DFT results

Formula  Space group  Case  Method  Remark  Result
Be2SeS  I-42d  S vacancy  r2SCAN with HSE06 band edges  further charges may be stable  zero phonon line (hole capture at charge +1) 1.90 eV; mean phonon energy (hole capture at charge +1) 47 meV
K2TeBr6 (potassium hexabromotellurate)  I4/m, no. 87  -  DFT-HSE06  -  calculated smallest direct gap 3.138 eV; hole mass (harmonic mean over directions) 2.134 m_e
GeH4 (germane)  Cmcm, no. 63  -  rev-vdW-DF2  -  density of states within about 0.2 eV of the Fermi level 0.144 states/eV per atom; energy relative to the P212121 structure 190.3 meV/atom
BeMn3O6  R3  -  DFT-PBEsol  -  volume 9 Å³/atom
Li2CuVS4  P222, no. 16  -  Boltzmann equation in r2SCAN  -  share of the lattice thermal conductivity that is tunnelling between modes at 300 K by the Boltzmann equation in r2SCAN 3.44 %; ratio of the lattice thermal conductivity in r2SCAN at 300 K in the best direction to that in the worst 4.8; lattice thermal conductivity in r2SCAN at 300 K in the worst direction 1.99 W/(m K); mean width of the phonons, as a share of their frequency, in r2SCAN at 300 K 2.6 %; mean lattice thermal conductivity at 300 K by the Boltzmann equation in r2SCAN 4.53 W/(m K)
Rb3HCl2  P-3m1, no. 164  -  r2SCAN+rVV10  -  energy above hull 12 meV/atom; cohesive energy 2.84 eV/atom; density 2.81 g/cm³
CsAsN2  Fd-3m  -  DFT-PBEsol  -  lowest optical phonon at the zone centre (negative if imaginary) -230.5 cm⁻¹
a-Si–Ti–Al–O (26.7 at.% Si, 4.4 at.% Ti, 2.7 at.% Al and 66.2 at.% O)  -  -  r2SCAN+rVV10  a learned potential made the glass  density 2.338 g/cm³; Young's modulus 65.007 GPa; mean coordination of the cations 4.059; mean bond length 1.658 Å; formation energy -3.011 eV/atom
TaMoN on O-terminated diamond(110)  -  -  r2SCAN with HSE06 band edges  this method failed its lab check  electron barrier 3.15 eV; hole barrier 2.15 eV
monoclinic sodium carbonate  -  -  r2SCAN with spin–orbit coupling  -  valence spin splitting 0.00 meV; valence spin splitting coefficient α 0.00 eV Å; conduction spin splitting 0.00 meV; conduction spin splitting coefficient α 0.00 eV Å
Ho5Pd2In4  Pbam, no. 55  -  DFT-r2SCAN  -  states at the Fermi level per eV per atom of its element (Ho 5d) 0.78; states at the Fermi level per eV per atom of its element (Pd 4d) 0.11; states at the Fermi level per eV per atom of its element (In 5s) 0.031; states at the Fermi level per eV per atom of its element (In 5p) 0.37
AuCrTe2  R-3m, no. 166  -  r2SCAN+rVV10  -  energy above hull 83 meV/atom; cohesive energy 3.37 eV/atom; density 7.54 g/cm³; formation energy with spin-orbit coupling -0.201 eV/atom